Task: estimate the r2SCAN+rVV10 result for TlCdPS4 (#11).
Answer: electron mass (at 14° from c) 0.27 m_e, electron mass (along b) 0.43 m_e and electron mass (at 14° from the normal to the bc plane) 0.70 m_e

Q: What does r2SCAN+U give for Zn2CrWO6 (P21/c)?
A: The electron mass (at 16° from c) is 0.49 m_e, the electron mass (along b) is 1.9 m_e and the electron mass (at 16° from the normal to the bc plane) is 3.0 m_e.

Q: What does r2SCAN+rVV10 give for P4N4Br8 (#86)?
A: The electron mass (in the ab plane) is 1.2 m_e and the electron mass (along c) is 1.3 m_e.

Task: estimate the DFT-r2SCAN result for NaCaBe2(BO3)2F (#9).
Answer: electron mass (at 4° from the normal to the ab plane) 0.45 m_e, electron mass (at 4° from a) 0.67 m_e and electron mass (along b) 0.70 m_e